| formula | space group | case | measured | theory | remark | result |
|---|---|---|---|---|---|---|
| Sr2Pd4P3 | I-4m2 | (100) surface, 8.4 Å film | - | r²SCAN+rVV10 | - | density of states within about 0.2 eV of the Fermi energy 0.426 states/eV per atom |
| Cu1 F8 Ta1 | P2_1/c | - | - | r²SCAN+rVV10 | - | formation enthalpy -2.75 eV atom⁻¹ |
| Ag1 Ni3 Sb1 Sn2 | Cm | external pressure of 12 GPa | - | DFT-r2SCAN | - | volume per atom 15.8 A^3/atom |
| As3 Sb4 Se1 | Pm | - | - | r²SCAN+rVV10 | - | mean Sb Bader volume 25.9 Å3; mean As Bader volume 24.9 Å3; mean Se Bader volume 26.9 Å3 |
| Ag2Co3(P2O7)2 | P-1 | (001) surface, ending in O over Ag | - | r²SCAN+U | - | magnetization integrated within the sphere around each topmost Co atom 2.67 μB |
| Ti2NbSnN | Cmcm | - | - | DFT-r2SCAN | - | formation enthalpy -0.94 eV atom⁻¹ |
| O12 Tl6 W1 | R-3 | - | - | DFT-PBEsol | - | volume per atom 13.6 A^3/atom |
| Cu2 Ga2 La1 Y1 | P-3m1 | - | - | DFT-r2SCAN | - | absorption cross section per particle volume (C_abs/V) for a small sphere immersed in water, 400 to 700 nm 24 μm²/μm³; absorption cross section per particle volume (C_abs/V) for a small sphere immersed in water, 700 to 1350 nm 6.7 μm²/μm³ |
| YTaO4 | P21/c | holes | - | HSE06 + SOC | - | S at carrier concentration 1e+18 cm⁻³ and T = 900 K 770 uV/K; S at carrier concentration 1e+19 cm⁻³ and T = 900 K 572 uV/K; S at carrier concentration 1e+20 cm⁻³ and T = 900 K 374 uV/K; S at carrier concentration 1e+21 cm⁻³ and T = 900 K 181 uV/K |
| Ir1 O6 Sr2 Zr1 | Fm-3m | - | - | DFT-r2SCAN | - | interband part of Im ε(ω) at a photon energy of 3 eV 0.68; interband part of Im ε(ω) at a photon energy of 5 eV 2.0 |
| silicon monoselenide (SiSe) | Pnma | (210) slab | - | r²SCAN+rVV10 | about 0.4 eV less on a face of like energy | surface semilocal IP 4.96 eV; surface EA (semi-local DFT) 4.82 eV |
| Cu1 Li1 O9 P3 | P2_12_12_1 | - | - | DFT-r2SCAN | - | E_above_hull 0.0 meV per atom; atomization energy per atom 5.10 eV atom⁻¹; ρ_calc 3.31 g cm⁻³ |
| F9 K1 Rb3 Zn2 | P-3m1 | - | - | DFT-r2SCAN | - | Zn 3d PDOS at E_F (states/eV/Zn atom) 0.58; F 2p PDOS at E_F (states/eV/F atom) 0.31 |
| normal spinel magnesium gallate | - | - | - | DFT-r2SCAN | - | V_zz(Mg) 0.00 ×10²¹ V/m²; V_zz(Ga) -2.11 ×10²¹ V/m²; EFG asymmetry parameter η at the Ga site 0.00; Ga quadrupolar coupling magnitude 8.71 MHz; highest zero-field quadrupole resonance frequency of the Ga nuclei 4.36 MHz; V_zz(O) -1.75 ×10²¹ V/m² |
| Ge4 Mn1 Pt3 Sr2 | P-4m2 | - | - | DFT-r2SCAN | - | D(E_F) 0.39 per eV per atom |
| C19H3Cl9N2S2 | P-1 | - | - | r²SCAN+rVV10 | - | mean atoms-in-molecules (AIM) charge on C 0.12 e; mean atoms-in-molecules (AIM) charge on H 0.06 e; mean atoms-in-molecules (AIM) charge on N -0.74 e; mean atoms-in-molecules (AIM) charge on S 0.28 e; mean atoms-in-molecules (AIM) charge on Cl -0.17 e |
| Ba1 F6 Sc1 Tl1 | P312 | - | - | DFT-HSE06 | - | theoretical minimum direct band gap 5.74 eV; theoretical band gap including spin-orbit coupling 5.42 eV; theoretical smallest direct gap including spin–orbit coupling (SOC) 5.57 eV |
| Pd4 Sb4 Sr3 | Pmmm | - | - | r²SCAN+rVV10 | - | mean atoms-in-molecules (AIM) charge on Sr 1.43 e; mean atoms-in-molecules (AIM) charge on Pd -0.66 e; mean atoms-in-molecules (AIM) charge on Sb -0.41 e |
| H6 In1 K1 Ru1 | P312 | - | - | DFT-PBEsol | - | formation enthalpy -0.17 eV atom⁻¹ |
| C1 Co1 Y1 | P4_2/mmc | - | - | DFT-r2SCAN | - | total magnetic moment per atom 0.00 Bohr magnetons per atom |
| Ca2 In1 O5 Sc1 | Cmc2_1 | - | - | DFT-r2SCAN | - | number of electrons in occupied 3d states per Sc atom 1.3; DOS-weighted average of E − E_VBM over occupied Sc 3d states -2.28 eV; number of electrons in occupied 5s states per In atom 0.6; DOS-weighted average of E − E_VBM over occupied In 5s states -4.59 eV; number of electrons in occupied 5p states per In atom 0.8; DOS-weighted average of E − E_VBM over occupied In 5p states -2.71 eV |
| nickel(II) titanate (NiTiO3) | P1 | - | - | r²SCAN+U shifted to the HSE06 gap | - | n (λ = 589 nm, E at 36° to a) 2.29; real part of the refractive index at 589 nm with the electric field 48° off the b axis 2.37; principal index of refraction at λ = 589 nm with vibration direction 47° from c 2.38 |
| CoTiO3 | R-3 | - | formation enthalpy = -1207.5 kJ/mol, or -2.503 eV/atom (trigonal, 298 K) | PBE+D3 | D3 may have made this false | formation enthalpy -2.10 eV atom⁻¹ |
| Al2 Ga3 N2 P3 | I-4m2 | N_P^× (next to 4 Al), 50-atom host supercell | - | r²SCAN+D4 | - | theoretical widest gap in the density of states around E_F 0.444 eV; theoretical ε(lowest unoccupied) − ε(highest occupied) 0.444 eV |
| Bi2 Cl1 O4 Yb1 | P4/mmm | at T = 600 K | - | DFT-r2SCAN | - | phonon frequency at which cumulative κ_lat reaches 50% of the total 63 cm⁻¹; phonon frequency at which cumulative κ_lat reaches 90% of the total 334 cm⁻¹ |
| HfV2B4 | Immm | - | - | DFT-r2SCAN | - | mean atoms-in-molecules (AIM) charge on Hf 1.70 e; mean atoms-in-molecules (AIM) charge on V 1.11 e; mean atoms-in-molecules (AIM) charge on B -0.98 e |
| Cd1 Hg2 S2 Se1 | Cmc2_1 | - | - | r²SCAN+rVV10 | may be too low, without LO-TO splitting | maximum phonon frequency 285 cm⁻¹ |
| chalcopyrite zinc silicon nitride | - | at T = 600 K | - | DFT-r2SCAN | - | lattice thermal conductivity κ_L of an individual 100 nm crystallite along the a axis 8.6 W/mK; lattice thermal conductivity κ_L of an individual 100 nm crystallite along the b axis 8.6 W/mK; lattice thermal conductivity along the c axis within a single 100 nm grain 8.8 W/mK |
| La1 Pd2 Si1 | Cmcm | - | - | DFT-r2SCAN | - | mean atoms-in-molecules (AIM) charge on La 1.52 e; mean atoms-in-molecules (AIM) charge on Pd -0.82 e; mean atoms-in-molecules (AIM) charge on Si 0.12 e |
| TiNiSi-type MnNiGe | - | - | - | r²SCAN + SOC | - | nickel orbital moment m_orb for S ∥ a 0.004 μB; orbital magnetic moment of nickel with spins along the b axis 0.000 μB |
| KF·2H2O | Pmc2_1 | - | refractive index = 1.352 (at 589 nm) | r²SCAN+rVV10 shifted to the HSE06 gap | - | refractive index n along [100] at λ = 589 nm 1.38; refractive index along the b axis at 589 nm 1.38; refractive index at 589 nm for light polarized along c 1.39 |
| Pb1 S4 Sn1 Zn2 | P2/m | - | - | DFT-r2SCAN | - | volume per atom 20.6 A^3/atom |